Computed values

Fe2IrPt9 in P4/mmm, no. 123
functional: r²SCAN
formation enthalpy: -0.2 eV atom⁻¹

CsRuOsO6 in Imma, no. 74
functional: r²SCAN
formation enthalpy: -1.3 eV atom⁻¹